Na3YNp2Se6 (C2/m) by r2SCAN+rVV10 => nearest neighbours (Y–Se) 2.88 Å, nearest neighbours (Np–Se) 2.93 Å, nearest neighbours (Na–Se) 3.00 Å
WOCl3 (P42/mnm) by r2SCAN+U+rVV10 => nearest neighbours (W–O) 1.88 Å, nearest neighbours (W–Cl) 2.28 Å
Au5In4 (C2/m) by r2SCAN => nearest neighbours (Au–Au) 2.71 Å, nearest neighbours (Au–In) 2.77 Å
KIO2Cl2 (Cmcm) by r2SCAN+rVV10 => nearest neighbours (I–O) 1.78 Å, nearest neighbours (I–Cl) 2.55 Å, nearest neighbours (K–O) 2.63 Å
Sc6Ir5Au (Cmmm) by r2SCAN => nearest neighbours (Sc–Ir) 2.78 Å, nearest neighbours (Sc–Au) 2.83 Å
ErPtAs (P63/mmc) by r2SCAN => nearest neighbours (Pt–As) 2.47 Å, nearest neighbours (Er–Pt) 2.99 Å, nearest neighbours (Er–As) 3.01 Å
SrPtCu2 (R3m) by r2SCAN => nearest neighbours (Pt–Cu) 2.50 Å, nearest neighbours (Cu–Cu) 2.51 Å, nearest neighbours (Sr–Cu) 2.89 Å
SrNi2TeO6 (R3) by r2SCAN+U => nearest neighbours (Te–O) 1.92 Å, nearest neighbours (Ni–O) 2.04 Å, nearest neighbours (Sr–O) 2.39 Å
FePd12Bi3 (P4/mmm) by r2SCAN => nearest neighbours (Fe–Pd) 2.71 Å, nearest neighbours (Pd–Pd) 2.71 Å, nearest neighbours (Pd–Bi) 2.86 Å
BaSeS3 (Pnma) by r2SCAN+rVV10 => nearest neighbours (Se–S) 2.21 Å, nearest neighbours (Ba–S) 3.28 Å
Fr2NaYbF6 (Fm-3m) by r2SCAN => nearest neighbours (Yb–F) 2.15 Å, nearest neighbours (Na–F) 2.40 Å, nearest neighbours (Fr–F) 3.22 Å
Ba5TiN4F2 (Amm2) by r2SCAN => nearest neighbours (Ti–N) 1.96 Å, nearest neighbours (Ba–N) 2.57 Å, nearest neighbours (Ba–F) 2.71 Å
LaMg6Ni6 (Immm) by r2SCAN => nearest neighbours (Ni–Ni) 2.56 Å, nearest neighbours (Mg–Ni) 2.60 Å, nearest neighbours (La–Mg) 2.98 Å
CsTlPb2Br6 (R3) by r2SCAN+rVV10 => nearest neighbours (Pb–Br) 2.98 Å, nearest neighbours (Tl–Br) 3.38 Å, nearest neighbours (Cs–Br) 3.56 Å
Hf3TiZn2 (P4/mmm) by r2SCAN => nearest neighbours (Hf–Zn) 2.87 Å, nearest neighbours (Hf–Ti) 2.94 Å
SrIrIn (Pnma) by r2SCAN => nearest neighbours (Ir–In) 2.77 Å, nearest neighbours (Sr–Ir) 3.18 Å
Y6AuSe3S2 (C2/m) by r2SCAN => nearest neighbours (Y–S) 2.80 Å, nearest neighbours (Y–Au) 2.83 Å, nearest neighbours (Y–Se) 2.89 Å
KFeMo2O8 (P-3m1) by r2SCAN+U => nearest neighbours (Mo–O) 1.72 Å, nearest neighbours (Fe–O) 1.99 Å, nearest neighbours (K–O) 2.83 Å
Nb2PdPt (Cmmm) by r2SCAN => nearest neighbours (Nb–Nb) 2.80 Å, nearest neighbours (Pd–Pd) 2.80 Å, nearest neighbours (Pt–Pt) 2.80 Å
CoRh2Zn (P4/mmm) by r2SCAN => nearest neighbours (Co–Rh) 2.56 Å, nearest neighbours (Rh–Zn) 2.60 Å
RuGa (C2/m) by r2SCAN => nearest neighbours (Ru–Ga) 2.55 Å
Heusler Pd2HfIn by r2SCAN => nearest neighbours (Pd–Hf) 2.83 Å, nearest neighbours (Pd–In) 2.83 Å
MgRhTeO6 (P-31c) by r2SCAN => nearest neighbours (Te–O) 1.94 Å, nearest neighbours (Rh–O) 1.99 Å, nearest neighbours (Mg–O) 2.14 Å
Na2PTe3 (C2/m) by r2SCAN+rVV10 => nearest neighbours (P–P) 2.33 Å, nearest neighbours (P–Te) 2.43 Å, nearest neighbours (Na–Te) 3.15 Å